First-principles data

Compound, Symmetry, System, Functional, Remark, Result
cubic As7Ga8P, "F-43m, No. 216", -, r2SCAN, -, gravimetric heat capacity (T = 300 K) 0.333 J/g·K
orthorhombic Ge4Ir2La3Pt2, "Immm, No. 71", 193Ir Mössbauer effect, r2SCAN, -, isomer shift at Ir nuclei with respect to a metallic Ir absorber -0.47 mm/s
monoclinic In3Pd2Y2, "C2/m, No. 12", -, r2SCAN, -, number of electrons in occupied 5p states per In atom 2.3; normalized first moment of the occupied In 5p projected density of states about EF -2.84 eV
tetragonal MgY2, "P4/mmm, No. 123", -, r2SCAN, -, imaginary part of the dielectric constant due to interband transitions at 0.5 eV 42; imaginary part of the dielectric constant due to interband transitions at 0.75 eV 31; imaginary part of the dielectric constant due to interband transitions at 1 eV 27; imaginary part of the dielectric constant due to interband transitions at 1.25 eV 22; imaginary part of the dielectric constant due to interband transitions at 1.5 eV 19; imaginary part of the dielectric constant due to interband transitions at 2 eV 14
TaPd2Au, Pmmm, -, r2SCAN, -, Drude plasma energy ħΩ_p 5.51 eV; root-mean-square Fermi velocity 5.95 ×10⁵ m/s; resistivity–mean free path product (ρλ) 10.2 ×10⁻¹⁶ Ω m²; lowest free-carrier plasma energy 5.03 eV; plasma frequency along the direction where it is highest 6.14 eV; ρλ product along the best axis 8.12 ×10⁻¹⁶ Ω m²
tetragonal Co2FeNi9, "P4/mmm, No. 123", pressurized to 2 GPa, HSE06, -, theoretical energy gap 0.00 eV
monoclinic GeNPtSr2, "P21/m, No. 11", -, r2SCAN, -, ρλ along the worst axis 125 ×10⁻¹⁶ Ω m²
orthorhombic Ag2CsSbSe4, "I222, No. 23", -, r2SCAN+rVV10, -, "b-axis hole effective mass 0.37 m0; m*h,a 0.56 m0; hole effective mass along c 0.62 m0"
tetragonal AuFe5Pt4, "P4/mmm, No. 123", -, r2SCAN, -, DOS at EF with SOC 0.59 per eV per atom
orthorhombic CuNbS3, "Pnma, No. 62", -, r2SCAN, -, bulk modulus 46 GPa
non-crystalline (HfO2)0.684(Al2O3)0.316, -, -, r2SCAN, a learned potential made the glass, static dielectric constant ε0 14.849
trigonal Co2CuHfInSn2Ta2 (11-20), "P3m1, No. 156", spin-paired calculation, r2SCAN, -, surface formation energy 2.18 J/m²
LaNi3Zn2, P6/mmm, -, r2SCAN, -, imaginary part of the dielectric constant due to interband transitions at 3 eV 14; imaginary part of the dielectric constant due to interband transitions at 5 eV 6.6
triclinic C10H18BF3NO3PS, "P-1, No. 2", -, r2SCAN+rVV10, -, electron eff. mass (13° off the (100) normal) 9.9 m0; effective mass mn* for electrons 4° away from [011] 19 m0
cubic AuGaLiY, "F-43m, No. 216", -, PBEsol, -, average DOS within approximately ±0.2 eV of the Fermi level 0.513 states/eV per atom; polycrystalline shear modulus in the Voigt-Reuss-Hill approximation 11.21 GPa; Hill-averaged Young's modulus 31.93 GPa; elastic stiffness c11 77.43 GPa; elastic stiffness c12 67.30 GPa; elastic stiffness c44 18.92 GPa
CsThSe2F, P21/m, -, HSE06, -, theoretical energy gap 3.35 eV
cubic HfO2(110) deposited on orthorhombic ZnGeN2(010), -, -, r2SCAN+rVV10, -, interface separation energy 1.64 J/m²; shortest nearest-neighbour distance across the interface 1.73 Å; interface dipole potential -1.85 eV
CuPt-ordered In2AsP, R3m, O on P's site, r2SCAN+rVV10 with HSE06 band edges, -, unpaired electron count at charge +1 0.00; unpaired electron count at charge 0 1
tetragonal BaTe2(112)/tetragonal K2PtCl4(201) heterojunction, -, -, r2SCAN+rVV10 with HSE06 band edges, -, barrier height for holes going from BaTe2 to K2PtCl4 2.61 eV; barrier height for electrons going from K2PtCl4 to BaTe2 0.619 eV
cubic Mn2O7Y2, "Fd-3m, No. 227", neutral oxygen vacancy, HSE06, -, change in net magnetic moment per vacancy 2 Bohr magnetons
K3Ba2UO6, C2/m, -, r2SCAN+U, -, saturation magnetic polarisation Js 0.050 T
tetragonal GaN5O14 (321), "I-4, No. 82", -, r2SCAN+rVV10, may be polar, surface formation energy 0.28 J/m²
gray As, R-3m, -, r2SCAN+rVV10, -, As 4s projected DOS at the Fermi level (states/eV per As atom) 0.020; As 4p projected DOS at the Fermi level (states/eV per As atom) 0.067
F as an interstitial at the interface of C49-TiSi2(131) on Si(111), -, 1.3×10¹⁴ per cm², HSE06, another sort of site lies lower; a lone dopant may differ; an idealized interface; the same calculation in r2SCAN failed its lab check, "energy of the interstitial configuration in the interior of silicon, measured from the primary interface site 1.58 eV; interstitial site energy at the interface, referenced to the main interface site 0.00 eV; relative energy of the impurity substituting for Si at the interface, referenced to the main interface site 0.11 eV; interstitial impurity energy in bulk C49-TiSi2 relative to the main interface site 3.93 eV"